Calculated properties

orthorhombic In4AgPtSr2 (Amm2, no. 38) by DFT (r2SCAN) -> shear modulus 25.5 GPa, Young's modulus 65.5 GPa, Poisson's ratio 0.28, crystal density 7.68 g cm⁻³, bulk modulus B 47.6 GPa, AU 0.87
CuCo4AlSe8 (F-43m) by DFT (r2SCAN) -> shear modulus 50.4 GPa, Young's modulus 129 GPa, Poisson's ratio 0.28, crystal density 6.23 g cm⁻³, bulk modulus B 97.7 GPa, AU 0.18
triclinic WPaLi2O6 (P-1, no. 2) by DFT (r2SCAN) -> shear modulus 63.9 GPa, Young's modulus 165 GPa, Poisson's ratio 0.29, crystal density 7.43 g cm⁻³, bulk modulus B 131 GPa, AU 0.64
GdMg2Ru (Cmcm) by DFT (r2SCAN) -> shear modulus 29 GPa, Young's modulus 76 GPa
cubic Cu3CaO4 (Pm-3n, no. 223) by DFT (r2SCAN) -> shear modulus 70.8 GPa, Young's modulus 186 GPa, Poisson's ratio 0.32, crystal density 5.74 g cm⁻³, bulk modulus B 168 GPa, AU 0.95
La2Co2AlC (Immm) by DFT (r2SCAN) -> shear modulus 30.8 GPa, Young's modulus 82.7 GPa, Poisson's ratio 0.34, crystal density 6.27 g cm⁻³, bulk modulus B 83.9 GPa, AU 2.6
cubic PaBaO3 (Pm-3m, no. 221) by r²SCAN+rVV10 -> shear modulus 56 GPa, Young's modulus 147 GPa
rhombohedral ordered Mg0.5Zn0.5Se (R3m, no. 160) by r²SCAN+rVV10 -> shear modulus 21.7 GPa, Young's modulus 57.8 GPa, Poisson's ratio 0.33, crystal density 4.25 g cm⁻³, bulk modulus B 58.0 GPa, AU 1.0